Simulation summary

r²SCAN run on Ba3Sr2Ag3 [Cmcm] finished: density of states at the Fermi energy = 0.76 per eV per atom